Calculated properties

SrPdH2 [P4/mmm, #123]
functional: linear response in PBEsol
electron-phonon coupling parameter λel-ph: 0.34